First-principles data

Zn7Ga3 (space group C2/m, monoclinic); r2SCAN meta-GGA; L*: 91; CIELAB a*: 0.00; CIELAB b*: -2; CIELAB chroma: 2
InB3Sb4 (space group Cm, monoclinic); r²SCAN+rVV10 (remark: doubtful: it includes the strain energy of another functional's geometry); formation enthalpy: 0.4 eV/atom
D022 TiAl3 (space group I4/mmm), Hg substituting for Al (site 1 of 2), 1 in 27; r²SCAN+rVV10; density of states N(E) averaged over approximately EF ± 0.4 eV: 0.453 states/eV per atom
Cu2CdSnTe4 (space group I-42m, tetragonal), silver-on-copper substitution (AgCu), 1/8 substitution; DFT-LDA; substitution energy E_sub: 0.0 eV
Cu2FeGaO4 (space group P-3m1, trigonal); HSE06 hybrid DFT; size of the largest magnetic moment inside any iron atomic sphere: 4.04 μ_B; size of the largest magnetic moment inside any oxygen atomic sphere: 0.27 μ_B
BaPtAs2 (space group P2/m); r²SCAN+rVV10; magnitude of e²qQ/h at the As site: 135 MHz; As NQR frequency ν_NQR (highest line): 67.7 MHz
CuGa2AsSe2 (space group I-4m2), at 300 K; r2SCAN meta-GGA; median mean free path of heat carriers: 130 nm; median phonon group velocity (heat-carrying modes): 2.3 km s⁻¹; median lifetime of the phonons responsible for heat conduction: 41 ps
RbIO4 (space group I41/a), at 300 K; r2SCAN meta-GGA; a-axis lattice thermal conductivity: 0.96 W/(m K); b-axis lattice thermal conductivity: 0.96 W/(m K); c-axis phonon thermal conductivity kph: 0.85 W/(m K)
Tl2MnBr4 (space group P21/m, monoclinic); r²SCAN+U+rVV10; calculated bandgap energy: 3.6 eV
Sr2BN2Cl (space group R-3m, rhombohedral); r2SCAN meta-GGA; lowest q = 0 optical phonon frequency ν_opt (minus sign if imaginary): 54.63 cm-1
Cd2SnGeP4 (space group I-4, tetragonal), phosphorus monovacancy (VP), in the growth limit that most favours this defect; r²SCAN with HSE06 band edges; E_form (EF at midgap): 1.51 eV
ordered MoTe1.5Se0.5 (space group P3m1, trigonal), at a temperature of 300 K; r²SCAN+rVV10; third-order anharmonic force in classically sampled thermal configurations as a percent of the harmonic force: 13; Γ_4ph as a percentage of Γ_total for heat-carrying phonons: 3; percentage of κ_lat carried by phonon coherences: 0.00
Na3Bi2MnSe6 (space group P-1, triclinic); r²SCAN+rVV10; dNN(Mn–Se): 2.57 Å; dNN(Bi–Se): 2.87 Å; dNN(Na–Se): 2.88 Å
Cu2SiSe2Te (space group Imm2, orthorhombic); DFT (PBEsol); bulk modulus B: 71 GPa
Ni2H (space group P-3m1); r2SCAN meta-GGA; average volume of nickel atoms by Bader partitioning: 10.1 Å3; average volume of hydrogen atoms by Bader partitioning: 2.9 Å3
ZrPt2Se3Te3 (space group P31m, trigonal), cell parameters taken from TiPt2Se3Te3; DFT-LDA; density of states N(E) averaged over approximately EF ± 0.2 eV: 0.173 states/eV per atom
Cu2MnSiSe4 (space group I-42m, tetragonal); r²SCAN shifted to the HSE06 gap; calculated blueshift of the absorption onset from the bandgap: 0.04 eV; photon energy hν at the 10 per micron onset of direct absorption: 2.86 eV; 589 nm absorption coefficient due to k-conserving transitions: 2.5 per μm; maximum theoretical PV efficiency for a 0.5-micrometer-thick absorber (direct absorption only): 21.5 %
SrV2O(PO4)2 (space group Pnma, orthorhombic), at a temperature of 300 K; r²SCAN+U; third-order anharmonic force in classically sampled thermal configurations as a percent of the harmonic force: 14; Γ_4ph as a percentage of Γ_total for heat-carrying phonons: 22; percentage of κ_lat carried by phonon coherences: 40
Y2O2Se (space group I4/mmm); HSE06 hybrid DFT; calculated bandgap energy: 3.0 eV
Ca3InGa (space group Cmcm); r2SCAN meta-GGA; magnitude of e²qQ/h at the Ga site: 5.29 MHz; Ga NQR frequency ν_NQR (highest line): 2.64 MHz
B2PSb (space group R3m), +4.5% biaxial strain in the (11-20) plane; PBEsol+D3; calculated bandgap energy: 0.0 eV
WSe2 (tungsten diselenide) (space group P-6m2, hexagonal); r²SCAN+rVV10 and r²SCAN; average LO phonon energy: 32 meV
CoNb4S8 (0001) surface (space group P63/mmc, hexagonal), terminated by half a layer of Co, with 4 S beneath; r2SCAN meta-GGA; Δz of surface Co (positive away from the slab center): -0.33 Å
HfAuN, (010) film, about 10 Å thick (on the ordered crystal's own axes), with Hg for the outermost Au; DFT (PBEsol); mean nearest-neighbour distance: 2.323 Å; thickness d from the bottommost to the topmost atom: 8.691 Å; substituent–host nearest-neighbor distance in the film: 2.918 Å
Na3Yb2CrO6 (space group C2/m, monoclinic); r²SCAN+U; formation enthalpy: -2.6 eV/atom
MnIn2Se3S (space group P1, triclinic); r²SCAN+rVV10; volume per atom: 27 A^3/atom
Sc(NH3)Br3 (space group P-1, triclinic); r²SCAN+rVV10; C44: 4.7 GPa; C55: 7.5 GPa; C66: 4.7 GPa; C14: -2.1 GPa; C15: -0.9 GPa; C16: 0.5 GPa
spinel Y2ZnSe4; r²SCAN+rVV10; B/G: 2.47; longitudinal wave speed cL: 4.42 km s⁻¹; transverse speed of sound: 2.26 km s⁻¹; vm: 2.54 km s⁻¹; ΘD: 253 K; lower limit of lattice thermal conductivity: 0.56 W/(m K)
Nb2TaMo4 (space group R3m, rhombohedral); DFT (PBEsol); volume per atom: 16 A^3/atom
NaBeB3O6 (010) surface (space group Pna21, orthorhombic), O-terminated, with Be beneath; r2SCAN meta-GGA; specific surface energy: 1.1 J m-2
Ti6AlGe (space group P-6m2); r2SCAN meta-GGA; Drude plasma energy ħΩ_p: 2.44 eV; rms band velocity at the Fermi level: 2.45 ×10⁵ m/s; ρλ: 22.2 ×10⁻¹⁶ Ω m²; ħω_p,min: 2.13 eV; max. plasma freq.: 2.97 eV; resistivity scaling figure of merit ρλ for the best axis: 15.1 ×10⁻¹⁶ Ω m²
PrOBr (praseodymium oxybromide) (space group P4/nmm, tetragonal), chlorine-on-oxygen substitution (ClO); r²SCAN+rVV10 with HSE06 band edges (remark: further charges may be stable); 0–0 transition energy for hole capture starting from charge state 0: 5.08 eV